Task: estimate the HSE06 with spin-orbit coupling result for Tl2CdAs2Te5 [R3m].
Answer: E_g (HSE06+SOC) 0.37 eV, valence-band-edge spin splitting calculated with HSE06 99 meV, CBM spin splitting (HSE06) 16 meV, Rashba spin-orbit coupling parameter at the bottom of the conduction band in HSE06 0.89 eV Å, single-axis share of the spin texture at the conduction band minimum in HSE06 50 % and overall single-axis fraction of the CBM spin texture (HSE06) 50 %

Task: estimate the HSE06 with spin-orbit coupling result for half-Heusler YAuSn.
Answer: E_g (HSE06+SOC) 0.00 eV

Experimentally, Sb2Se3 (Pnma) has a band gap of 1.2 eV (300 K).
Task: estimate the HSE06 with spin-orbit coupling result for Sb₂Se₃ [R3m].
Answer: E_g (HSE06+SOC) 0.00 eV